hexagonal WPb2 [P6_222, No. 180] by GGA-PBEsol -> cell volume V (9 atoms) 194.9 Å³, volume per atom 21.65 Å³
hexagonal Co3Ni [P6_3/mmc, No. 194] by SCAN+rVV10 -> cell volume V (8 atoms) 82.88 Å³
tetragonal NdPd2Ge2 [I4/mmm, No. 139] by GGA-PBEsol -> unit cell volume (10 atoms) 184.4 Å³
monoclinic Pt2CuAl4 [C2/m, No. 12] by PET-OMat-S (machine-learned potential) -> unit cell volume (Z = 2) 207.7 Å³
fluorite-type LuH2 [Fm-3m, No. 225] by CHGNet 0.3.0 (machine-learned potential) -> cell volume 127.1 Å³, number of formula units Z 4
monoclinic Ca2ScSbN4 [P2/c, No. 13] by r²SCAN+rVV10 -> volume of the conventional unit cell (16 atoms) 204.2 Å³
monoclinic Ba2SiGeO6 [P2_1, No. 4] by vdW-DF2 -> volume of the conventional unit cell 354.8 Å³, number of formula units Z 2
orthorhombic NaLaSiO4 [Pnma, No. 62] by HSE -> unit cell volume 409.9 Å³, number of atoms in the cell 28
tetragonal TaZr2C3 [P4/nmm, No. 129] by GGA-PBEsol -> conventional cell volume 144.9 Å³, number of formula units Z 2, volume per atom 12.08 Å³
cubic ZrTaNb2 [Fm-3m, No. 225] by r²SCAN -> unit cell volume (Z = 4) 304.5 Å³
monoclinic K3TaNb2O9 [Cm, No. 8] by GGA-PBEsol -> conventional cell volume 383.2 Å³, number of formula units Z 2, volume per atom 12.77 Å³
tetragonal BeIn2Te4 [I-4, No. 82] by r²SCAN+rVV10 -> unit-cell volume (14 atoms) 442.4 Å³